Crystal, Space group, Case, Theory, Remark, Result
ordered Hf0.5Zr0.5N, No. 51, -, DFT (LDA), -, average DOS within approximately ±0.4 eV of the Fermi level 0.250 states/eV per atom
ZrBr3, P63/mcm, "Ti substituting for Zr, 25% Ti", r2SCAN+rVV10, -, average DOS within approximately ±0.4 eV of the Fermi level 0.262 states/eV per atom; spin polarization P close to the Fermi level 57.89 %
Ti4Si3Ge, Pmmm, -1% biaxial strain in the (010) plane, DFT-PBEsol, -, average DOS within approximately ±0.4 eV of the Fermi level 0.616 states/eV per atom; average of the two in-plane principal stresses (tension taken as positive) -2.374 GPa
CuS2, Pa-3, "Co substituting for Cu, 1 in 8", DFT-PBE, -, average DOS within approximately ±0.4 eV of the Fermi level 0.485 states/eV per atom
SnSb, P6/mmm, 2 + 2 superlattice, DFT (r2SCAN), -, average DOS within approximately ±0.4 eV of the Fermi level 0.526 states/eV per atom
LiBi, P4/mmm, "Zn substituting for Li, 12.5% Zn", DFT (r2SCAN), "doubtful: differences from other cells or methods may come from unequal k-meshes, smearings or other settings", average DOS within approximately ±0.4 eV of the Fermi level 0.334 states/eV per atom
eta-MgZn2, No. 194, "Li substituting for Mg (Li_Mg), dopant: Li, 25%", DFT-PBEsol, -, average DOS within approximately ±0.4 eV of the Fermi level 0.269 states/eV per atom
W5MoN6, No. 25, under +2.25% shear between [010] and [001], LAK, -, average DOS within approximately ±0.4 eV of the Fermi level 0.442 states/eV per atom